{"compound": "BrInS", "space_group": "P3m1", "method": "r²SCAN+rVV10", "hull distance [meV per atom]": 0.0, "cohesive energy (E_coh) [eV per atom]": 3.28, "theoretical density [g/cc]": 4.81}
{"compound": "Fr6OPo2", "space_group": "P-3m1", "method": "r²SCAN+rVV10", "hull distance [meV per atom]": 0.0, "theoretical density [g/cc]": 7.17, "ΔHf (incl. SOC) [eV per atom]": -1.097}